HSE06 hybrid DFT predicts that ZnAg2SiO4 (Pc) has a cell volume V of 211.0 Å³, a number of formula units Z of 2 and a volume per atom of 13.19 Å³.